We ran DFT-PBEsol on Hf2CuSi4 (Cmcm, orthorhombic) and found that its magnetic moment per formula unit is 0.00 μB.
We ran DFT-r2SCAN on Li4Sn (I-42d, tetragonal) and found that its magnetic moment per formula unit is 0.00 μB.
We ran DFT-PBEsol on RbLi2SbS4 (I-42m, tetragonal) and found that its magnetic moment per formula unit is 0.00 μB.
When Na3Sr2VO6 (Fddd, orthorhombic) is calculated with DFT-r2SCAN, the magnetic moment per formula unit is 0.00 μB.
We ran DFT-r2SCAN on ZrNb2CrC4 (R3m) (remark: another spin order may be lower) and found that its magnetic moment per formula unit is 2.30 μB.
When TiCr2 (Fd-3m) is calculated with DFT-r2SCAN, the magnetic moment per formula unit is 0.00 μB.
We ran DFT-r2SCAN on Ti6CN3 (P2_1/m, monoclinic) and found that its magnetic moment per formula unit is 0.00 μB.
When CaHgSn (P6_3/mmc, hexagonal) is calculated with DFT-r2SCAN, the magnetic moment per formula unit is 0.00 μB.
We ran DFT-r2SCAN on thiospinel MnCr2S4 and found that its magnetic moment per formula unit is 6.00 μB.
We ran HISS on CsCo3O6 (C2/m) (remark: other calculations of this phase find no net moment) and found that its magnetic moment per formula unit is 2.0 μB.
When Ag3NpSe4 (C2/m, monoclinic) is calculated with DFT-r2SCAN, the magnetic moment per formula unit is 2.81 μB.
When SrMgSi3 (I4mm) is calculated with DFT-PBEsol, the magnetic moment per formula unit is 0.00 μB.
We ran DFT-r2SCAN on K2Ru(OH)6 (P-1, triclinic) and found that its magnetic moment per formula unit is 0.00 μB.
When HfTaCrN3 (Imm2, orthorhombic) is calculated with DFT-PBEsol (remark: another spin order may be lower), the magnetic moment per formula unit is 1.93 μB.
When MgCo2O3 (Immm, orthorhombic) is calculated with DFT-r2SCAN, the magnetic moment per formula unit is 0.00 μB.
We ran r2SCAN+rVV10 on Fe2Ni2PdAs4 (Cm, monoclinic) (remark: the magnetic order is undecided) and found that its magnetic moment per formula unit is 5.16 μB.
When Tl3NbTe4 (I-43m, cubic) is calculated with DFT-r2SCAN, the magnetic moment per formula unit is 0.00 μB.
We ran DFT-r2SCAN on CuFe2O6 (P312, trigonal) and found that its magnetic moment per formula unit is 0.00 μB.
When Cr3N (P-6m2) is calculated with DFT-PBEsol, the magnetic moment per formula unit is 0.42 μB.
When LiBiOF2 (P4/nmm, tetragonal) is calculated with DFT-r2SCAN, the magnetic moment per formula unit is 0.00 μB.
When BaAg5 (P6/mmm, hexagonal) is calculated with DFT-PBE, the magnetic moment per formula unit is 0.00 μB.
When Rb3LuCl6 (Fm-3m) is calculated with DFT-PBE, the magnetic moment per formula unit is 0.00 μB.
When PICl6 (P1, triclinic) is calculated with r2SCAN+D4, the magnetic moment per formula unit is 0.00 μB.
When Co2PtAl4 (Cm, monoclinic) is calculated with DFT-r2SCAN (remark: another spin order may be lower), the magnetic moment per formula unit is 1.77 μB.
We ran DFT-r2SCAN on Fe2GeP (P21/c) and found that its magnetic moment per formula unit is 0.00 μB.
We ran DFT-PBE on Gd2In (P6_3/mmc, hexagonal) and found that its magnetic moment per formula unit is 15.0 μB.
When Hf5Mn4Cu (P4/mmm, tetragonal) is calculated with DFT-r2SCAN (remark: other calculations of this phase find no net moment), the magnetic moment per formula unit is 5.39 μB.
When CrTiN2 (I4_1/amd, tetragonal) is calculated with DFT-r2SCAN, the magnetic moment per formula unit is 2.2 μB.
We ran r2SCAN+U on MnWO3 (R-3, rhombohedral) and found that its magnetic moment per formula unit is 3.0 μB.
We ran DFT-HSE06 on La4TiPS2 (P2/m, monoclinic) (remark: another spin order may be lower) and found that its magnetic moment per formula unit is 3.46 μB.
When NbVAs2Te2 (C2/c, monoclinic) is calculated with DFT-PBEsol (remark: another spin order may be lower), the magnetic moment per formula unit is 1.23 μB.
We ran DFT-HSE06 on Ca3La2Si4B4O20 (P-1) and found that its magnetic moment per formula unit is 0.00 μB.